Calculated properties

Crystal; Space group; System; Theory; (PF/τ)_max (300 K) [×10¹⁰ W/(m K² s)]; (PF/τ)_max (600 K) [×10¹⁰ W/(m K² s)]; (PF/τ)_max (900 K) [×10¹⁰ W/(m K² s)]
orthorhombic HgGeS; Pmmn; hole carriers; HSE06 + SOC; 3.8; 9.9; 15